At the r2SCAN level, InSe, doped with 10^15.3 cm⁻³ Zn, grown at 370 °C with anion share 1 (remark: an upper limit) shows a log10 of the compensating charge density in cm⁻³ of 12. According to SevenNet-0+D3(BJ) (machine-learned potential), a 2D sheet of ordered W₀.₅Mo₀.₅Se₂ (Pmma) (1 layer) has a cleaving energy of 0.55 J m⁻². According to DFT-HSE06, Y₂CF₂ (P3̄m1) has a calculated bandgap energy of 1.94 eV. At the DFT-r2SCAN level, CaPdSb (Pnma) shows a formation energy per atom of -1.01 eV atom⁻¹. At the DFT-r2SCAN level, wurtzite BN shows a density of 3.49 g/cm³, a formation energy with respect to competing phases of 78 meV/atom and a cohesive energy per atom of 6.79 eV atom⁻¹. Experiment gives it a density of 3.487 g/cm³ (wurtzite). Experiment gives BN (zincblende, F-43m) a cohesive energy of 6.8 eV per atom. According to PBE0@PBE, Li2H6SeSO10 (P1) has a calculated minimum direct energy gap of 6.969 eV. At the r2SCAN+rVV10 level, RbTlO₂ (R3̄m) shows a magnetic moment per atom of 0.00 μB/atom. At the DFT-PBEsol level, Li₅NCl₂ (R3̄m) (+0.75% uniaxial strain along [1-100]) shows a low-frequency dielectric constant of 10.2. At the DFT-r2SCAN level, chalcopyrite CuBS₂ shows a density of 4.09 g/cm³ and a cohesive energy per atom of 4.44 eV atom⁻¹. According to PBE+D3(BJ), a 2D sheet of HfTe₂ (P3̄m1) (1 layer) has a cleaving energy of 0.52 J m⁻². At the DFT-r2SCAN level, AgGa (Pmma) shows a magnetic moment per atom of 0.00 μB/atom. At the PBE level, AlN/GaN gated with TiC (strain = +0%, barrier thickness = 11 ML, In in channel layer no. 3) (remark: planes in order from the GaN) shows a ns of 12.1 10¹²/cm², an average potential barrier height of 2.22 eV, a minimum intralayer buckling δ_min of the nitride planes of 0.58 angstrom, a depth of the confined electron gas of 5.93 angstrom and an energy spacing of the quantised sub-bands of 0.922 eV. According to DFT-r2SCAN, CeMgOsSi (P4/nmm) has a density of 6.63 g/cm³, a cohesive energy per atom of 4.98 eV atom⁻¹ and a density of states at the Fermi level of 0.85 per eV per atom. At the isotropic Eliashberg theory in r2SCAN level, TbS (Fm3̄m) shows a superconducting critical temperature Tc from the isotropic Eliashberg equations of 3.3 K. According to DFT-PBE, Nd₂CoNiGa₂ (Pmc2₁) has a formation energy per atom of -0.48 eV atom⁻¹. According to r2SCAN, of the electrons alone, at long wavelengths, BiGeSbSe₄ (R3m) has a double refraction of 1.098 and a refractive index of 4.711. According to DFT-HSE06, WMo₂Se₆ (P6̄2m) has a calculated bandgap energy of 1.77 eV. At the r2SCAN+rVV10 level, SbTe3 (R-3m) shows a cell volume per atom of 33.2 Å^3/atom. At the DFT-PBEsol level, Li6HgBi (R-3m) shows a density of 5.31 g/cm³ and a density of states at the Fermi level of 0.29 per eV per atom. According to DFT-PBE, VP₂O₇ (P1̄) has a formation energy per atom of -2.13 eV atom⁻¹. According to rev-vdW-DF2, KNa₂BN₂ (I4/mmm) has a density of 2.25 g/cm³ and a formation energy with respect to competing phases of -34 meV/atom. According to DFT-PBEsol, LaCoGe₃ (I4mm) has a smallest principal value of the phonon-limited resistivity tensor at 300 K of 24.68 micro-ohm cm, a ratio of the resistivity along the least conductive direction to that along the most conductive of 1.07 and a square-wire resistivity ρ (w = 8 nm, T = 300 K) of 42.1 micro-ohm cm. According to WC, wurtzite ZnO (+3.6% biaxial strain in the (0001) plane, other dimensions held) has a conduction-band effective mass of 0.12 m_e. As measured, unstrained ZnO (wurtzite, P63mc) has an electron mass of 0.27 m_e. According to r2SCAN+D3, RbSbAsF₇ (P1) has a density of 3.89 g/cm³ and a formation energy with respect to competing phases of 22 meV/atom.